LiRu₇Rh₄ (P-6m2, #187) by DFT (r2SCAN) -> Young's modulus E 303 GPa